Calculated properties

InGaAl4P2As4 (C2/m)
functional: DFT-PBEsol
density of states within about 0.4 eV of the Fermi level: 0.380 states/eV per atom

Ga5As3S3 (Pmm2), substitutional O impurity at the As site (O_As), Wyckoff 1c, x = 0.5, y = 0, z = 0.26, in the chemical potential limit that most favors the defect
functional: r2SCAN with HSE06 band edges
formation energy with Fermi level at valence band top (charge +1): 1.20 eV
formation energy with Fermi level at valence band top (charge 0): 2.20 eV
formation energy with Fermi level at valence band top (charge -1): 2.98 eV

SrAgTe2Se4 (I-42m)
functional: r2SCAN+rVV10
interband ε2 (3 eV): 3.0
interband ε2 (5 eV): 7.8

silver manganese titanium sulfide (Ag2MnTi2S6) (P-31m)
functional: r2SCAN+U and PBEsol+U
electronic permittivity: 17.4
ionic permittivity: 33.5
refractive index: 4.17
birefringence: 0.540
reflectance below the gap: 0.376
electronic polarisability: 43.4 Å³ per formula unit